Formula; Space group; Theory; Reflectivity (450 nm) [%]; Reflectivity (550 nm) [%]; Reflectivity (633 nm) [%]; Reflectivity (650 nm) [%]
orthorhombic NbCuGa; Amm2; r2SCAN meta-GGA; 46; 55; 58; 59
orthorhombic MoGaAl4; Cmc21; r2SCAN meta-GGA; 59; 54; 55; 56